Computed values

Nb3Co8Ni [P3m1, trigonal] (at 12 gigapascals) was studied in PBEsol+DMFT, where its electronic specific heat coefficient equals 61.48 mJ/(mol K²). Mn2CrSe3S [Cm, monoclinic] was studied in DFT (r2SCAN), where its vibrational entropy at 50 K equals 23.1 J/(mol K), its vibrational entropy at 100 K equals 78.4 J/(mol K), its vibrational entropy at 200 K equals 171.5 J/(mol K), its vibrational entropy at 298 K equals 234.5 J/(mol K), its vibrational entropy at 600 K equals 352.8 J/(mol K) and its vibrational entropy at 1000 K equals 441.0 J/(mol K). Ta13Mo3 [Amm2] was studied in DFT (r2SCAN), where its distance to the convex hull equals 39 meV atom⁻¹, its cohesive energy (E_coh) equals 7.58 eV atom⁻¹, its DOS(E_F) equals 1.09 per eV per atom, its γ_band equals 41.0 mJ/(mol K²), its calculated density equals 15.62 g/cm^3 and its E_form (SOC) equals -0.060 eV atom⁻¹. CuAlTeS [Cc] was studied in DFT (r2SCAN), where its constant-volume heat capacity at 50 K equals 29.2 J/(mol K), its constant-volume heat capacity at 100 K equals 56.4 J/(mol K), its constant-volume heat capacity at 200 K equals 81.6 J/(mol K), its constant-volume heat capacity at 298 K equals 90.4 J/(mol K), its constant-volume heat capacity at 600 K equals 97.2 J/(mol K) and its constant-volume heat capacity at 1000 K equals 98.8 J/(mol K). HfZrRhCu [F-43m, cubic] was studied in DFT (r2SCAN), where its distance to the convex hull equals 88 meV atom⁻¹, its cohesive energy (E_coh) equals 5.81 eV atom⁻¹, its DOS(E_F) equals 0.78 per eV per atom, its γ_band equals 7.40 mJ/(mol K²), its calculated density equals 10.47 g/cm^3 and its E_form (SOC) equals -0.471 eV atom⁻¹. Experimentally, U6Co (I4/mcm) has a Sommerfeld coefficient of 126 mJ/(mol K²) and a density of 17.7 g/cm³. Within DFT (r2SCAN), U6Co [I4/mcm, tetragonal] is found to have a distance to the convex hull of 40 meV atom⁻¹, a cohesive energy (E_coh) of 5.36 eV atom⁻¹, a DOS(E_F) of 1.64 per eV per atom, a γ_band of 27.09 mJ/(mol K²), a calculated density of 18.32 g/cm^3 and an E_form (SOC) of -0.027 eV atom⁻¹. Within DFT (r2SCAN), MgInAlS4 [I-4, tetragonal] is found to have a vibrational entropy at 50 K of 21.0 J/(mol K), a vibrational entropy at 100 K of 60.9 J/(mol K), a vibrational entropy at 200 K of 135.1 J/(mol K), a vibrational entropy at 298 K of 191.8 J/(mol K), a vibrational entropy at 600 K of 305.2 J/(mol K) and a vibrational entropy at 1000 K of 392.0 J/(mol K). AlCo2 [Fd-3m, cubic] was studied in PBEsol+DMFT, where its electronic specific heat coefficient equals 11.082 mJ/(mol K²).